Computed values

## rock-salt HfN [Fm-3m]
r²SCAN results
conventional cell volume: 93.01 Å³
number of formula units Z: 4
volume per atom: 11.63 Å³

## hexagonal diamond Sn [P63/mmc]
GFN1-xTB (tight binding) results
volume of the unit cell (4 atoms): 138.1 Å³